Compound; Symmetry; System; Functional; Result
KAsH₂; No. 59; -; r²SCAN; formation energy -0.29 eV per atom
PbIn2PuO8; Cmmm; -; HSE06; calculated least direct gap 2.04 eV
arsenopyrite-type RuSbTe; -; -; HSE06 with spin–orbit coupling; "undoped conductivity over relaxation time (best conducting, 600 K) 0.00040 ×10¹⁸ per Ω m s; undoped conductivity over relaxation time (best conducting, 900 K) 0.022 ×10¹⁸ per Ω m s; undoped conductivity over relaxation time (second, 600 K) 0.00038 ×10¹⁸ per Ω m s; undoped conductivity over relaxation time (second, 900 K) 0.021 ×10¹⁸ per Ω m s; undoped conductivity over relaxation time (third, 600 K) 0.00034 ×10¹⁸ per Ω m s; undoped conductivity over relaxation time (third, 900 K) 0.019 ×10¹⁸ per Ω m s"
AuAg₄In; No. 65; (1 0 0) surface, 8.2-Å-thick slab; SevenNet-0 (machine-learned potential); surface energy 0.76 J/m²